Simulation summary

Calculations on the (111) surface of Ba2SrSnSe4 (space group P2/m) (ending in Ba2SrSnSe4 over Ba2SrSnSe4, from the bulk band edges) with r²SCAN+rVV10 yield a surface ionization energy of 4.1 eV.